compound & space group & case & method & density of states within about 0.4 eV of the Fermi level [states/eV per atom] & spin polarisation near the Fermi level [%] & net spin moment of the cell [μB] & largest spin moment on one atom [μB] \\
\hline
Co2LaPSi & I4mm & Se on the P site, 1 in 5 & rMS-RPBEl & 0.551 & 17.68 & 6.699 & 0.781 \\